Calculated properties

compound	space group	functional	result
orthorhombic germanium monosulfide	Pnma, No. 62	HSE06	unit-cell volume 175.0 Å³; number of formula units Z 4; volume per atom 21.88 Å³
triniobium aluminide	Immm, No. 71	PET-OMat-S (machine-learned potential)	unit cell volume 142.9 Å³; number of formula units Z 2; volume per atom 17.86 Å³
gamma′-TiCo3	-	PBE	volume of the conventional unit cell 46.98 Å³; number of atoms in the cell 4
BaMgAu2As2	P-3m1, No. 164	PBEsol	conventional cell volume (6 atoms) 133.3 Å³
Be2(BO3)(NO3)	Ama2, No. 40	r2SCAN+rVV10	unit cell volume 426.0 Å³; number of formula units Z 4; volume per atom 10.65 Å³
TaFe4Hg	F-43m, No. 216	PBEsol	unit cell volume (Z = 4) 308.8 Å³
Mg2ZnCu2O5	Imm2, No. 44	HSE06	volume of the unit cell 236.7 Å³; number of atoms in the cell 20; volume per atom 11.83 Å³
titanium nitride fluoride	P4/nmm, No. 129	r2SCAN+rVV10	cell volume 68.34 Å³; number of atoms in the cell 6
inverse spinel magnesium indium oxide	P4122, No. 91	r2SCAN	unit-cell volume 349.4 Å³; number of atoms in the cell 28
SnS2O7	C2, No. 5	PBE	conventional cell volume 355.2 Å³; number of formula units Z 2
SrLa4O2N3	R-3m	r2SCAN+rVV10	unit cell volume (hexagonal axes, 30 atoms) 536.7 Å³
SnAs2S2Te2	I-4m2, No. 119	PBE	cell volume V (Z = 2) 360.0 Å³
Na2InRhSe4	P2/m, No. 10	r2SCAN	volume of the conventional unit cell 177.8 Å³; number of atoms in the cell 8
V4InSnC2	P-6m2, No. 187	LDA	unit cell volume (Z = 1) 101.5 Å³
In3As2Sb	P3m1, No. 156	PBEsol	cell volume V 182.1 Å³; number of formula units Z 1
Al3B2Sb5	I-4m2, No. 119	PET-OMat-S (machine-learned potential)	unit cell volume 502.8 Å³; number of formula units Z 2; volume per atom 25.14 Å³